sodium bismuth tin sulfide (NaBiSnS4) in P2/c; r²SCAN; magnetic moment 0.0 μB per atom
Ta2Au intermetallic in I4/mmm; PBE; magnetic moment 0.0 μB per atom
matlockite (lead chlorofluoride) in P4/nmm; HSE06; magnetic moment 0.0 μB per atom
cesium indium gallium bromide (Cs2InGaBr6) in Fm-3m; rev-vdW-DF2; magnetic moment 0.0 μB per atom